With r2SCAN meta-GGA, we obtain for PtTe (space group P42/mmc, #131) a volume of the conventional unit cell of 106.2 Å³ and a number of formula units Z of 2.
With PET-OMAD-S (machine-learned potential), we obtain for AuSnSb (space group Pbca, #61) a cell volume V of 592.5 Å³ and a number of atoms in the cell of 24.
Calculations on Ga4SbN3 (space group P63mc, #186) with PET-OMat-S (machine-learned potential) yield a conventional cell volume (Z = 2) of 249.0 Å³.
Calculations on CaGe3Se4 (space group R3) with B3LYP yield a unit cell volume (hexagonal axes) of 669.4 Å³ and a number of formula units Z of 3.